Calculated properties

Boltzmann equation in r2SCAN+rVV10 predicts that Sn8Te7S [R3m, No. 160] (remark: without scattering by electrons; metallic, and in good metals electrons carry most of the heat; the lattice part leaves out scattering by electrons, so may be too high) has a ratio of the best direction's lattice thermal conductivity to the worst's at 300 K by the Boltzmann equation in r2SCAN of 1.03, a lattice thermal conductivity in its worst direction at 300 K by the Boltzmann equation in r2SCAN of 1.42 W/(m K) and a mean lattice thermal conductivity in r2SCAN with dispersion forces at 300 K of 1.43 W/(m K).
Boltzmann equation in r2SCAN predicts that Cd2ZnS3 [Imm2, No. 44] has a ratio of the best direction's lattice thermal conductivity to the worst's at 300 K by the Boltzmann equation in r2SCAN of 1.18, a lattice thermal conductivity in its worst direction at 300 K by the Boltzmann equation in r2SCAN of 9.30 W/(m K), a mean width of the phonons, as a share of their frequency, in r2SCAN at 300 K of 1.0 % and a mean lattice thermal conductivity at 300 K by the Boltzmann equation in r2SCAN of 10.15 W/(m K).
Boltzmann equation in r2SCAN predicts that Mg2HgS3 [Fdd2, No. 43] has a ratio of the best direction's lattice thermal conductivity to the worst's at 300 K by the Boltzmann equation in r2SCAN of 1.05, a lattice thermal conductivity in its worst direction at 300 K by the Boltzmann equation in r2SCAN of 1.71 W/(m K), a mean width of the phonons, as a share of their frequency, at 300 K by the Boltzmann equation in r2SCAN of 2.40 % and a mean lattice thermal conductivity in r2SCAN at 300 K of 1.8 W/(m K).